When the 119Sn Mössbauer spectrum of Y₂SnC (space group R3̄m) is calculated with r2SCAN, the tin isomer shift referenced to SnO₂ or CaSnO₃ is 2.27 mm/s, the QS(Sn) is 3.37 mm/s, the principal EFG component Vzz at the Sn site is -40.6 ×10²¹ V/m² and the Sn quadrupolar asymmetry parameter ηQ is 0.00.
We ran r2SCAN on the 119Sn Mössbauer spectrum of MnAu₆Sn (space group C2/m) and found that its tin isomer shift referenced to SnO₂ or CaSnO₃ is 2.26 mm/s, its QS(Sn) is -0.39 mm/s, its principal EFG component Vzz at the Sn site is 4.61 ×10²¹ V/m² and its Sn quadrupolar asymmetry parameter ηQ is 0.36.
We ran r2SCAN on the 119Sn Mössbauer spectrum of SnV₅(PO₄)₆ (space group P1) and found that its tin isomer shift referenced to SnO₂ or CaSnO₃ is -0.22 mm/s, its QS(Sn) is -0.16 mm/s, its principal EFG component Vzz at the Sn site is 1.86 ×10²¹ V/m² and its Sn quadrupolar asymmetry parameter ηQ is 0.55.
We ran r2SCAN+rVV10 on the 119Sn Mössbauer spectrum of Hg2SnI2 (space group Cmmm) and found that its tin isomer shift referenced to SnO₂ or CaSnO₃ is 3.37 mm/s, its QS(Sn) is 1.62 mm/s, its principal EFG component Vzz at the Sn site is -19.5 ×10²¹ V/m² and its Sn quadrupolar asymmetry parameter ηQ is 0.03.
When the 119Sn Mössbauer spectrum of Pd₆SnSbTe (space group I4mm) is calculated with r2SCAN, the tin isomer shift referenced to SnO₂ or CaSnO₃ is 1.60 mm/s, the QS(Sn) is 0.14 mm/s, the principal EFG component Vzz at the Sn site is -1.66 ×10²¹ V/m² and the Sn quadrupolar asymmetry parameter ηQ is 0.00.
We ran r2SCAN on the 119Sn Mössbauer spectrum of Sr₄ZnSn (space group P1̄) and found that its tin isomer shift referenced to SnO₂ or CaSnO₃ is 1.93 mm/s.
When the 119Sn Mössbauer spectrum of Ca3In12Sn (space group P4/mmm) is calculated with r2SCAN, the tin isomer shift referenced to SnO₂ or CaSnO₃ is 2.94 mm/s, the QS(Sn) is -0.48 mm/s, the principal EFG component Vzz at the Sn site is 5.81 ×10²¹ V/m² and the Sn quadrupolar asymmetry parameter ηQ is 0.00.
We ran r2SCAN on the 119Sn Mössbauer spectrum of LaAg₂Sn (space group P6₃/mmc) and found that its tin isomer shift referenced to SnO₂ or CaSnO₃ is 1.78 mm/s, its QS(Sn) is 0.43 mm/s, its principal EFG component Vzz at the Sn site is -5.24 ×10²¹ V/m² and its Sn quadrupolar asymmetry parameter ηQ is 0.00.
When the 119Sn Mössbauer spectrum of SnIrSe₃ (space group P2₁/m) is calculated with r2SCAN+rVV10, the tin isomer shift referenced to SnO₂ or CaSnO₃ is 2.71 mm/s, the QS(Sn) is 0.34 mm/s, the principal EFG component Vzz at the Sn site is -3.95 ×10²¹ V/m² and the Sn quadrupolar asymmetry parameter ηQ is 0.51.
When the 119Sn Mössbauer spectrum of ZrPd₈Sn₂ (space group C2/m) is calculated with r2SCAN, the tin isomer shift referenced to SnO₂ or CaSnO₃ is 1.60 mm/s, the QS(Sn) is -0.91 mm/s, the principal EFG component Vzz at the Sn site is 9.88 ×10²¹ V/m² and the Sn quadrupolar asymmetry parameter ηQ is 0.82.
When the 119Sn Mössbauer spectrum of Rh₅Sn (space group C2/m) is calculated with r2SCAN, the tin isomer shift referenced to SnO₂ or CaSnO₃ is 1.24 mm/s, the QS(Sn) is 0.22 mm/s, the principal EFG component Vzz at the Sn site is -2.68 ×10²¹ V/m² and the Sn quadrupolar asymmetry parameter ηQ is 0.26.
We ran r2SCAN+rVV10 on the 119Sn Mössbauer spectrum of HgSn2Bi2 (space group P4/mbm) and found that its tin isomer shift referenced to SnO₂ or CaSnO₃ is 2.85 mm/s, its QS(Sn) is -0.27 mm/s, its principal EFG component Vzz at the Sn site is 3.20 ×10²¹ V/m² and its Sn quadrupolar asymmetry parameter ηQ is 0.03.
When the 119Sn Mössbauer spectrum of SnB₅O₇F₃ (space group Cmc2₁) is calculated with r2SCAN, the tin isomer shift referenced to SnO₂ or CaSnO₃ is 4.69 mm/s, the QS(Sn) is -0.50 mm/s, the principal EFG component Vzz at the Sn site is 5.76 ×10²¹ V/m² and the Sn quadrupolar asymmetry parameter ηQ is 0.49.
We ran r2SCAN+rVV10 on the 119Sn Mössbauer spectrum of Cu2MnSnTeSe3 (space group Cm) and found that its tin isomer shift referenced to SnO₂ or CaSnO₃ is 1.97 mm/s, its QS(Sn) is 0.24 mm/s, its principal EFG component Vzz at the Sn site is -2.87 ×10²¹ V/m² and its Sn quadrupolar asymmetry parameter ηQ is 0.27.
When the 119Sn Mössbauer spectrum of RhPdSn (space group P6₃/mmc) is calculated with r2SCAN, the tin isomer shift referenced to SnO₂ or CaSnO₃ is 1.51 mm/s, the QS(Sn) is -1.10 mm/s, the principal EFG component Vzz at the Sn site is 13.3 ×10²¹ V/m² and the Sn quadrupolar asymmetry parameter ηQ is 0.00.